Calculated properties

With r2SCAN, we obtain for Zr₂AgZn₂ (P4/mbm) a field gradient Vzz (Zr) of -8.64 ×10²¹ V/m², a field gradient's asymmetry (Zr) of 0.56, a quadrupole coupling size (Zr) of 36.8 MHz, a highest NQR line (Zr) of 10.5 MHz, a field gradient Vzz (Ag) of 5.12 ×10²¹ V/m² and a field gradient's asymmetry (Ag) of 0.00.

Calculations on C13H9BCl3N (P-1) with r2SCAN+rVV10 yield a field gradient Vzz (B) of -0.34 ×10²¹ V/m², a field gradient's asymmetry (B) of 0.26, a quadrupole coupling size (B) of 0.333 MHz, a highest NQR line (B) of 0.169 MHz, a field gradient Vzz (N) of -4.15 ×10²¹ V/m² and a field gradient's asymmetry (N) of 0.78.

With r2SCAN+rVV10, we obtain for Cs4Ru2OCl10 (Pbca) a field gradient Vzz (Ru) of 10.0 ×10²¹ V/m², a field gradient's asymmetry (Ru) of 0.14, a quadrupole coupling size (Ru) of 112 MHz, a highest NQR line (Ru) of 33.4 MHz, a field gradient Vzz (O) of -0.82 ×10²¹ V/m² and a field gradient's asymmetry (O) of 0.22.

Calculations on Sr₃CuZn₂ (Pnma) with r2SCAN yield a field gradient Vzz (Cu) of 3.42 ×10²¹ V/m², a field gradient's asymmetry (Cu) of 0.06, a quadrupole coupling size (Cu) of 18.2 MHz and a highest NQR line (Cu) of 9.11 MHz.

With r2SCAN, we obtain for Ca₂Zn₃Al₅ (Ibam) a field gradient Vzz (Ca) of 1.13 ×10²¹ V/m², a field gradient's asymmetry (Ca) of 0.02, a quadrupole coupling size (Ca) of 1.11 MHz and a highest NQR line (Ca) of 0.238 MHz.

With r2SCAN+rVV10, we obtain for SnP₁₅ (P1̄) a field gradient Vzz (Sn) of -10.0 ×10²¹ V/m² and a field gradient's asymmetry (Sn) of 0.46.

With r2SCAN, we obtain for CoHf₆N₄ (Cmcm) a field gradient Vzz (Co) of 8.12 ×10²¹ V/m², a field gradient's asymmetry (Co) of 0.20, a quadrupole coupling size (Co) of 82.5 MHz and a highest NQR line (Co) of 17.6 MHz.

With r2SCAN, we obtain for Sr₃Mg₂In₃ (Cmcm) a field gradient Vzz (Mg) of 0.59 ×10²¹ V/m², a field gradient's asymmetry (Mg) of 0.83, a quadrupole coupling size (Mg) of 2.84 MHz and a highest NQR line (Mg) of 0.772 MHz.